Simulation summary

FeRhGe (P4/nmm, no. 129) | r2SCAN with spin–orbit coupling | m_orb(Rh) for M ∥ c: 0.008 μ_B
CrCoNi14 (Amm2, no. 38) | r2SCAN with spin–orbit coupling | m_L(Co) with spins along the a direction: 0.061 μ_B | orbital magnetic moment of cobalt with spins along the b axis: 0.074 μ_B
Ba3CoMn2O9 (C2/m, no. 12) | r2SCAN with spin–orbit coupling | m_orb(Co) for M ∥ [0.82 0 1]: 0.042 μ_B | m_orb(Mn) for M ∥ [0.82 0 1]: -0.017 μ_B | orbital magnetic moment of cobalt with spins along the b axis: 0.037 μ_B | orbital magnetic moment of manganese with spins along the b axis: -0.015 μ_B
FeIr3 (Pm-3m, no. 221) | r2SCAN with spin–orbit coupling | m_orb(Ir) for M ∥ c: -0.036 μ_B | m_L(Ir) with spins along the a direction: -0.037 μ_B
RbRuCl6 (R-3m, no. 166) | r2SCAN with spin–orbit coupling | m_orb(Ru) for M ∥ c: 0.010 μ_B | m_orb(Cl) for M ∥ c: 0.006 μ_B
FeV2O6 (P42nm, no. 102) | r2SCAN with spin–orbit coupling | m_orb(Fe) for M ∥ c: 0.017 μ_B | m_L(Fe) with spins along the a direction: 0.013 μ_B
CaCu2F11 (I4/mcm) | r2SCAN with spin–orbit coupling | m_orb(Cu) for M ∥ c: 0.032 μ_B | m_L(Cu) with spins along the a direction: 0.018 μ_B